Computed values

| Crystal | Space group | Functional | Result |
|---|---|---|---|
| Na4Cd3(CO3)4(OH)2 | P21/c | r²SCAN+rVV10 | V_zz(H) 3.35 ×10²¹ V/m²; asymmetry parameter η of the H EFG tensor 0.05; H quadrupolar coupling magnitude 0.231 MHz; frequency of the uppermost H NQR line 0.176 MHz |
| GaPO₃S | No. 1 | r2SCAN meta-GGA | V_zz(S) -17.4 ×10²¹ V/m²; asymmetry parameter η of the S EFG tensor 0.88; S quadrupolar coupling magnitude 29.2 MHz; frequency of the uppermost S NQR line 16.4 MHz |
| Sc₁₂Co₅Sb | No. 71 | r2SCAN meta-GGA | V_zz(Sb) -4.21 ×10²¹ V/m²; asymmetry parameter η of the Sb EFG tensor 0.68; Sb quadrupolar coupling magnitude 55.3 MHz; frequency of the uppermost Sb NQR line 15.4 MHz |
| Li2CaNpF8 | C2 | r²SCAN+U | V_zz(Ca) -0.97 ×10²¹ V/m²; asymmetry parameter η of the Ca EFG tensor 0.38; Ca quadrupolar coupling magnitude 0.958 MHz; frequency of the uppermost Ca NQR line 0.202 MHz |
| NiCu₂ | No. 63 | r2SCAN meta-GGA | V_zz(Ni) -0.37 ×10²¹ V/m²; asymmetry parameter η of the Ni EFG tensor 0.44; Ni quadrupolar coupling magnitude 1.43 MHz; frequency of the uppermost Ni NQR line 0.739 MHz; V_zz(Cu) -0.20 ×10²¹ V/m²; asymmetry parameter η of the Cu EFG tensor 0.61 |
| YICl | No. 12 | r²SCAN+rVV10 | V_zz(Cl) -2.44 ×10²¹ V/m²; asymmetry parameter η of the Cl EFG tensor 0.37; Cl quadrupolar coupling magnitude 4.81 MHz; frequency of the uppermost Cl NQR line 2.46 MHz |
| Pd3S | I-4 | r2SCAN meta-GGA | V_zz(S) -1.70 ×10²¹ V/m²; asymmetry parameter η of the S EFG tensor 0.86; S quadrupolar coupling magnitude 2.85 MHz; frequency of the uppermost S NQR line 1.59 MHz |
| P₃Te₂O₁₂ | No. 148 | r2SCAN meta-GGA | V_zz(P) -3.29 ×10²¹ V/m²; asymmetry parameter η of the P EFG tensor 0.50 |
| NaBiWMoO₈ | No. 82 | r2SCAN meta-GGA | V_zz(Na) -0.38 ×10²¹ V/m²; asymmetry parameter η of the Na EFG tensor 0.00; Na quadrupolar coupling magnitude 0.952 MHz; frequency of the uppermost Na NQR line 0.476 MHz; V_zz(Bi) -1.41 ×10²¹ V/m²; asymmetry parameter η of the Bi EFG tensor 0.00 |
| K₇NaZn₂O₆ | No. 2 | r2SCAN meta-GGA | V_zz(Na) 1.31 ×10²¹ V/m²; asymmetry parameter η of the Na EFG tensor 0.01; Na quadrupolar coupling magnitude 3.29 MHz; frequency of the uppermost Na NQR line 1.65 MHz |
| Sr₃InAlO₆ | No. 167 | r2SCAN meta-GGA | V_zz(O) 3.57 ×10²¹ V/m²; asymmetry parameter η of the O EFG tensor 0.72; O quadrupolar coupling magnitude 2.21 MHz; frequency of the uppermost O NQR line 0.612 MHz |
| Ag₃SbCl₈ | No. 21 | r²SCAN+rVV10 | V_zz(Sb) -5.66 ×10²¹ V/m²; asymmetry parameter η of the Sb EFG tensor 0.05; Sb quadrupolar coupling magnitude 74.3 MHz; frequency of the uppermost Sb NQR line 22.3 MHz |
| Li₄AlCr₃O₈ | No. 10 | r²SCAN+U | V_zz(Al) 0.37 ×10²¹ V/m²; asymmetry parameter η of the Al EFG tensor 0.51; Al quadrupolar coupling magnitude 1.29 MHz; frequency of the uppermost Al NQR line 0.371 MHz |
| Fe₄CoAl | No. 123 | r2SCAN meta-GGA | V_zz(Co) -1.65 ×10²¹ V/m²; asymmetry parameter η of the Co EFG tensor 0.00; Co quadrupolar coupling magnitude 16.8 MHz; frequency of the uppermost Co NQR line 3.60 MHz; V_zz(Al) -0.41 ×10²¹ V/m²; asymmetry parameter η of the Al EFG tensor 0.00 |
| ScCo12B6 | R-3m | r2SCAN meta-GGA | V_zz(Sc) -2.24 ×10²¹ V/m²; asymmetry parameter η of the Sc EFG tensor 0.00; Sc quadrupolar coupling magnitude 11.9 MHz; frequency of the uppermost Sc NQR line 2.55 MHz; V_zz(B) 0.80 ×10²¹ V/m²; asymmetry parameter η of the B EFG tensor 0.67 |
| ThB₁₂ | No. 225 | r2SCAN meta-GGA | V_zz(Th) 0.00 ×10²¹ V/m²; V_zz(B) 0.76 ×10²¹ V/m²; asymmetry parameter η of the B EFG tensor 1; B quadrupolar coupling magnitude 0.744 MHz; frequency of the uppermost B NQR line 0.429 MHz |
| C₃H₉NOSi | No. 14 | r²SCAN+rVV10 | V_zz(O) 19.5 ×10²¹ V/m²; asymmetry parameter η of the O EFG tensor 0.31; O quadrupolar coupling magnitude 12.1 MHz; frequency of the uppermost O NQR line 3.56 MHz |
| ordered SrTe₀.₂₅S₀.₇₅ | No. 166 | r²SCAN+rVV10 | V_zz(Te) 8.77 ×10²¹ V/m²; asymmetry parameter η of the Te EFG tensor 0.00 |
| Zr2RuCu | P4/mmm | r2SCAN meta-GGA | V_zz(Zr) 4.88 ×10²¹ V/m²; asymmetry parameter η of the Zr EFG tensor 0.65; Zr quadrupolar coupling magnitude 20.8 MHz; frequency of the uppermost Zr NQR line 5.82 MHz; V_zz(Ru) -1.16 ×10²¹ V/m²; asymmetry parameter η of the Ru EFG tensor 0.00 |
| C₁₀H₁₂AgN₃O₆ | No. 2 | r²SCAN+rVV10 | V_zz(Ag) -22.5 ×10²¹ V/m²; asymmetry parameter η of the Ag EFG tensor 0.29 |
| WRuP | Pnma | r2SCAN meta-GGA | V_zz(P) 2.73 ×10²¹ V/m²; asymmetry parameter η of the P EFG tensor 0.41 |
| Na₂Tl₃GaBr₆ | No. 12 | r²SCAN+rVV10 | V_zz(Na) 0.159 ×10²¹ V/m²; asymmetry parameter η of the Na EFG tensor 0.87; Na quadrupolar coupling magnitude 0.400 MHz; frequency of the uppermost Na NQR line 0.224 MHz; V_zz(Ga) 1.04 ×10²¹ V/m²; asymmetry parameter η of the Ga EFG tensor 0.08 |
| La2C3 | I-43d | r2SCAN meta-GGA | V_zz(La) -8.88 ×10²¹ V/m²; asymmetry parameter η of the La EFG tensor 0.00; La quadrupolar coupling magnitude 44.2 MHz; frequency of the uppermost La NQR line 9.48 MHz; V_zz(C) -4.67 ×10²¹ V/m²; asymmetry parameter η of the C EFG tensor 0.14 |
| Cs4RbReO6 | C2/m | r2SCAN meta-GGA | V_zz(Rb) -16.8 ×10²¹ V/m²; asymmetry parameter η of the Rb EFG tensor 0.50; Rb quadrupolar coupling magnitude 54.3 MHz; frequency of the uppermost Rb NQR line 28.3 MHz; V_zz(Re) -2.26 ×10²¹ V/m²; asymmetry parameter η of the Re EFG tensor 0.83 |
| Ag₂Sc₂NpSe₆ | No. 12 | r²SCAN+rVV10 | V_zz(Ag) -6.45 ×10²¹ V/m²; asymmetry parameter η of the Ag EFG tensor 0.67; V_zz(Sc) 0.74 ×10²¹ V/m²; asymmetry parameter η of the Sc EFG tensor 0.13; Sc quadrupolar coupling magnitude 3.91 MHz; frequency of the uppermost Sc NQR line 0.836 MHz |
| Y₂MgN | No. 194 | r2SCAN meta-GGA | V_zz(Y) -0.48 ×10²¹ V/m²; asymmetry parameter η of the Y EFG tensor 0.00; V_zz(Mg) -1.25 ×10²¹ V/m²; asymmetry parameter η of the Mg EFG tensor 0.00; Mg quadrupolar coupling magnitude 5.99 MHz; frequency of the uppermost Mg NQR line 1.80 MHz |
| PaNiBN | P4/nmm | r2SCAN meta-GGA | V_zz(Ni) -3.52 ×10²¹ V/m²; asymmetry parameter η of the Ni EFG tensor 0.00; Ni quadrupolar coupling magnitude 13.8 MHz; frequency of the uppermost Ni NQR line 6.89 MHz; V_zz(B) -0.27 ×10²¹ V/m²; asymmetry parameter η of the B EFG tensor 0.00 |
| Sc₂MgBi | No. 123 | r2SCAN meta-GGA | V_zz(Sc) -1.80 ×10²¹ V/m²; asymmetry parameter η of the Sc EFG tensor 0.00; Sc quadrupolar coupling magnitude 9.55 MHz; frequency of the uppermost Sc NQR line 2.05 MHz; V_zz(Mg) 1.66 ×10²¹ V/m²; asymmetry parameter η of the Mg EFG tensor 0.00 |
| Hf(SeO₃)₂ | No. 146 | r²SCAN+rVV10 | V_zz(Hf) -14.5 ×10²¹ V/m²; asymmetry parameter η of the Hf EFG tensor 0.00; Hf quadrupolar coupling magnitude 1178 MHz; frequency of the uppermost Hf NQR line 252 MHz |
| CaCoIr | No. 74 | r2SCAN meta-GGA | V_zz(Ca) 1.37 ×10²¹ V/m²; asymmetry parameter η of the Ca EFG tensor 0.53; Ca quadrupolar coupling magnitude 1.35 MHz; frequency of the uppermost Ca NQR line 0.282 MHz; V_zz(Co) -3.35 ×10²¹ V/m² |
| La₂CdSi₂ | No. 127 | r2SCAN meta-GGA | V_zz(La) 8.61 ×10²¹ V/m²; asymmetry parameter η of the La EFG tensor 0.52; La quadrupolar coupling magnitude 42.9 MHz; frequency of the uppermost La NQR line 8.93 MHz; V_zz(Cd) -2.16 ×10²¹ V/m²; asymmetry parameter η of the Cd EFG tensor 0.00 |
| YSc₂Se₃ | No. 71 | r2SCAN meta-GGA | V_zz(Y) -2.76 ×10²¹ V/m²; asymmetry parameter η of the Y EFG tensor 0.05; V_zz(Sc) 0.57 ×10²¹ V/m²; asymmetry parameter η of the Sc EFG tensor 0.09; Sc quadrupolar coupling magnitude 3.03 MHz; frequency of the uppermost Sc NQR line 0.649 MHz |